Q: What does DFT (PBEsol) give for Fe3Ge (Pm-3m)?
A: The conventional cell volume is 46.05 Å³ and the number of formula units Z is 1.

Task: estimate the optPBE-vdW result for BiSF (P6₃mc, No. 186).
Answer: conventional cell volume (Z = 2) 133.7 Å³

Task: estimate the r2SCAN meta-GGA result for Ni₃CoHf₄Ge₄ (I4̄2m, No. 121).
Answer: unit cell volume 365.8 Å³ and number of atoms in the cell 24

Q: What does GFN1-xTB (tight binding) give for MoWSSe₃ (P3m1, No. 156)?
A: The cell volume V is 112.6 Å³ and the number of atoms in the cell is 6.

Q: What does r2SCAN meta-GGA give for SnK₃OF₅ (P2₁, No. 4)?
A: The cell volume is 348.4 Å³, the number of atoms in the cell is 20 and the volume per atom is 17.42 Å³.

Q: What does r2SCAN meta-GGA give for Pr2ZnO4 (Cmce)?
A: The cell volume is 383.9 Å³ and the number of formula units Z is 4.

Task: estimate the PET-OMat-S (machine-learned potential) result for PbCu₂GeSe₄ (I4̄, No. 82).
Answer: unit cell volume 416.7 Å³ and number of formula units Z 2

Task: estimate the MACE-MPA-0+D3(BJ) (machine-learned potential) result for Zn₂HgMgS₄ (P3m1, No. 156).
Answer: unit-cell volume 173.8 Å³, number of formula units Z 1 and volume per atom 21.73 Å³

Q: What does BEEF-vdW give for Cu₅Ag (Pmmm, No. 47)?
A: The unit cell volume (Z = 1) is 80.48 Å³.

Task: estimate the r2SCAN+rVV10 result for Mg₄Li₄Rb₃H₅F₁₀ (Amm2, No. 38).
Answer: unit cell volume (Z = 2) 594.4 Å³

Task: estimate the r2SCAN meta-GGA result for Y4MgAu5 (P4/mmm).
Answer: unit-cell volume 220.3 Å³, number of atoms in the cell 10 and volume per atom 22.03 Å³

Q: What does HSE06 hybrid DFT give for NaLiV2S4 (P-3m1)?
A: The cell volume V (8 atoms) is 120.3 Å³.

Q: What does r2SCAN meta-GGA give for Bi₄In₂Pd₃ (P4/mmm, No. 123)?
A: The unit cell volume is 215.7 Å³ and the number of formula units Z is 1.

Q: What does r2SCAN+rVV10 give for ZnMgBa₄Te₂O₁₂ (R3̄m, No. 166)?
A: The volume of the conventional unit cell (hexagonal axes) is 800.4 Å³ and the number of formula units Z is 3.

Q: What does DFT (PBE) give for NaFeSe₂O₈ (C2/m, No. 12)?
A: The conventional cell volume is 345.6 Å³ and the number of atoms in the cell is 24.

Q: What does r2SCAN+rVV10 give for Sn₃P₄O₁₄ (P1̄, No. 2)?
A: The volume of the unit cell (21 atoms) is 317.5 Å³ and the volume per atom is 15.12 Å³.